Calculated properties

compound, space group, system, theory, remark, result
hafnium dioxide (HfO2), "Pca2_1, #29", Sc incorporated on the Hf sublattice, r2SCAN with HSE06 band edges, -, zero-phonon line for electron capture in charge state 0 5.17 eV; Franck-Condon shift d_FC for capture of an electron by a center of charge 0 1.13 eV; mean phonon energy ħω for electron capture at q = 0 52 meV; lower bound on the Huang–Rhys factor S for electron capture in charge state 0 21.8; configuration-coordinate crossing-point barrier for electron capture by the 0 charge state 3.62 eV; luminescence band maximum for radiative capture of an electron by the defect with charge 0 4.04 eV
SrB2O4, Pbcn, Si on B's site, r2SCAN with HSE06 band edges, -, "ZPL position for hole capture by a center of charge -1 4.29 eV; d_FC (hole capture, initial charge state -1) 2.15 eV; mean phonon energy of the q → q + 1 hole-capture transition with q = -1 74 meV; classical nonradiative hole-trapping barrier (defect charge -1 before capture) 0.53 eV; peak emission energy E_em for hole capture at charge -1 (if radiative) 2.14 eV; luminescence band width at 300 K for capture of a hole by the defect with charge -1 1.00 eV"
Ba2Sn3O8, C2/m, "O vacancy, site 8j at 0.09 0.22 0.89", r2SCAN with HSE06 band edges, further charges may be stable, "ZPL position for hole capture by a center of charge 0 2.32 eV; d_FC (hole capture, initial charge state 0) 1.31 eV; mean phonon energy of the q → q + 1 hole-capture transition with q = 0 37 meV; lower bound to the Huang-Rhys S factor for hole capture at a centre in charge state 0 35.0; classical nonradiative hole-trapping barrier (defect charge 0 before capture) 0.20 eV; peak emission energy E_em for hole capture at charge 0 (if radiative) 1.01 eV"
barium pentatitanate (BaTi5O11), "P2_1/c, #14", "F incorporated on the O sublattice, site 4e at 0.21 0.57 0.67", HSE06, further charges may be stable, "ZPL position for hole capture by a center of charge 0 3.69 eV; d_FC (hole capture, initial charge state 0) 1.18 eV; mean phonon energy of the q → q + 1 hole-capture transition with q = 0 78 meV; lower bound to the Huang-Rhys S factor for hole capture at a centre in charge state 0 15.1; classical nonradiative hole-trapping barrier (defect charge 0 before capture) 1.34 eV; peak emission energy E_em for hole capture at charge 0 (if radiative) 2.51 eV"
orthorhombic Y2TiO5, Pnma, interstitial Y, r2SCAN with HSE06 band edges, further charges may be stable, "ZPL position for hole capture by a center of charge +2 3.65 eV; d_FC (hole capture, initial charge state +2) 0.85 eV; peak emission energy E_em for hole capture at charge +2 (if radiative) 2.81 eV; luminescence band width at 300 K for capture of a hole by the defect with charge +2 0.63 eV"
potassium hexafluoroarsenate (KAsF6), "R-3m, #166", Ge incorporated on the As sublattice, r2SCAN with HSE06 band edges, further charges may be stable, zero-phonon line for electron capture in charge state 0 4.25 eV; Franck-Condon shift d_FC for capture of an electron by a center of charge 0 2.73 eV; mean phonon energy ħω for electron capture at q = 0 54 meV; lower bound on the Huang–Rhys factor S for electron capture in charge state 0 50.6; configuration-coordinate crossing-point barrier for electron capture by the 0 charge state 0.21 eV; luminescence band maximum for radiative capture of an electron by the defect with charge 0 1.52 eV
Y2ZnO4, "C2/m, #12", Li incorporated on the Zn sublattice, r2SCAN with HSE06 band edges, -, zero-phonon line for electron capture in charge state 0 3.63 eV; Franck-Condon shift d_FC for capture of an electron by a center of charge 0 1.30 eV; mean phonon energy ħω for electron capture at q = 0 52 meV; lower bound on the Huang–Rhys factor S for electron capture in charge state 0 24.8; configuration-coordinate crossing-point barrier for electron capture by the 0 charge state 1.05 eV; luminescence band maximum for radiative capture of an electron by the defect with charge 0 2.33 eV
Sr4BiI5, "C2/m, #12", "Te incorporated on the I sublattice, site 4i at 0.33 0 0.15", r2SCAN+rVV10 with HSE06 band edges, further charges may be stable, zero-phonon line for electron capture in charge state 0 1.51 eV; Franck-Condon shift d_FC for capture of an electron by a center of charge 0 0.31 eV; mean phonon energy ħω for electron capture at q = 0 14 meV; lower bound on the Huang–Rhys factor S for electron capture in charge state 0 22.5; configuration-coordinate crossing-point barrier for electron capture by the 0 charge state 1.16 eV; luminescence band maximum for radiative capture of an electron by the defect with charge 0 1.20 eV